First-principles data

h-BN, at 300 K
functional: r²SCAN+rVV10
κL along a in a single 100 nm grain: 160 W/m·K
grain-interior phonon thermal conductivity parallel to b at 100 nm grain size: 160 W/m·K
lattice thermal conductivity κL of an individual 100 nm crystallite along the c axis: 4.8 W/m·K

La2Pd2O5 (space group P42/m), Cl on O's site, site 8k at 0.2 0.59 0.24, in the growth that favours it most
functional: r²SCAN with HSE06 band edges
E_f(q = +1, EF = E_VBM): 0.99 eV
E_f(q = 0, EF = E_VBM): 3.11 eV
E_f(q = -1, EF = E_VBM): 5.50 eV

Y4GeSeS2 (space group P2/m)
functional: DFT-r2SCAN
CIELAB lightness L*: 60
CIELAB a* (+ red, − green): -2
CIELAB b*: 2
chroma C*: 3

BaZnSiO4 (space group P6_3), negative charge carriers (e⁻)
functional: HSE06 with spin–orbit coupling
Seebeck coefficient at 900 K and a carrier concentration of 1e+18 cm⁻³: -542 uV/K
Seebeck coefficient at 900 K and a carrier concentration of 1e+19 cm⁻³: -346 uV/K
Seebeck coefficient at 900 K and a carrier concentration of 1e+20 cm⁻³: -163 uV/K